DFT results

According to r²SCAN, ReRu2B3 (#109) has a cell volume of 246.2 Å³ and a number of formula units Z of 4.

At the GGA-PBEsol level, villiaumite (NaF) shows a unit-cell volume of 99.13 Å³ and a number of atoms in the cell of 8.

At the r²SCAN level, Ru4AlSi3 (#229) shows a conventional cell volume of 199.2 Å³ and a number of atoms in the cell of 16.

At the GGA-PBEsol level, Mg3ZnO4 (#166) shows a unit cell volume (hexagonal axes) of 226.9 Å³, a number of formula units Z of 3 and a volume per atom of 9.452 Å³.

At the GGA-PBEsol level, α-GaN shows a volume of the unit cell (Z = 2) of 45.48 Å³.

At the DFT-LDA level, AlSb (F-43m) shows a volume of the conventional unit cell of 227.3 Å³, a number of atoms in the cell of 8 and a volume per atom of 28.42 Å³.

At the MACE-MPA-0 (machine-learned potential) level, ScNbO4 (C2/c) shows a unit-cell volume of 275.1 Å³, a number of formula units Z of 4 and a volume per atom of 11.46 Å³.

According to DFT-LDA, δ-TiN has a unit cell volume (Z = 4) of 72.66 Å³.

According to r2SCAN+U, Na3FeO4 (I-42m) has a cell volume of 218.9 Å³ and a number of atoms in the cell of 16.

According to r²SCAN, Li6CaB8O16 (P2) has a unit-cell volume of 239.0 Å³ and a number of formula units Z of 1.

At the r²SCAN level, Pd4ZnAl3 (#166) shows a cell volume (hexagonal axes, 24 atoms) of 339.4 Å³.

At the PET-OMAD-S (machine-learned potential) level, K2CdSnCl6 (#148) shows a unit cell volume (hexagonal axes, Z = 3) of 863.7 Å³.